crystal  symmetry  system  method  result
Pd6Zn2B  -  thin film exposing the (111) face, thickness t ≈ 9 Å (ordered-cell indices), Ni substitution at the outermost Pd sites  PBEsol+DMFT  γ_el 18.882 mJ/(mol K²)
orthorhombic Co5Zn3  Cmmm, orthorhombic  -  PBEsol+DMFT  γ_el 133.60 mJ/(mol K²)
monoclinic CuNiO2  C2/m, monoclinic  -  r2SCAN+U  S_vib(50 K) 3.2 J/(mol K); S_vib(100 K) 16.4 J/(mol K); S_vib(200 K) 49.6 J/(mol K); S_vib(298 K) 78.4 J/(mol K); S_vib(600 K) 140.4 J/(mol K); S_vib(1000 K) 189.6 J/(mol K)
NbPt  Pmma  -  PBEsol+DMFT  γ_el 3.926 mJ/(mol K²)